Within r2SCAN+rVV10, C22H22CoN8O6S2 (space group P-1) is found to have a unit cell volume of 619.8 Å³ and a number of atoms in the cell of 61.

Within r2SCAN+rVV10, cubic Cs2NaPrI6 (space group Fm-3m, #225) is found to have a unit cell volume (40 atoms) of 1867 Å³.